With r2SCAN+U, we obtain for MgAl2VO6 in P1 (at 600 K) an ω at 50% κph accumulation of 119 cm^-1 and an ω at 90% κph accumulation of 309 cm^-1.
Calculations on Sm2O2Te in I4/mmm (600 K) with r²SCAN yield an ω at 50% κph accumulation of 81 cm^-1 and an ω at 90% κph accumulation of 412 cm^-1.
Calculations on Nb2O3 in C2/c (600 K) with r²SCAN yield an ω at 50% κph accumulation of 97 cm^-1 and an ω at 90% κph accumulation of 216 cm^-1.
Calculations on BaRu2O6 in P-31m (600 K) with r²SCAN yield an ω at 50% κph accumulation of 71 cm^-1 and an ω at 90% κph accumulation of 282 cm^-1.
With r²SCAN, we obtain for Ca2ScNbO6 in P2_1/c (300 K) an ω at 50% κph accumulation of 85 cm^-1 and an ω at 90% κph accumulation of 263 cm^-1.
Calculations on Cs2Ba2US6 in C2/m (600 K) with r2SCAN+rVV10 yield an ω at 50% κph accumulation of 32 cm^-1 and an ω at 90% κph accumulation of 106 cm^-1.
With r²SCAN, we obtain for Zn3BeS4 in P-43m (at 600 K) an ω at 50% κph accumulation of 57 cm^-1 and an ω at 90% κph accumulation of 114 cm^-1.
Calculations on Na2Se2O7 in P-1 (300 K) with r²SCAN yield an ω at 50% κph accumulation of 40 cm^-1.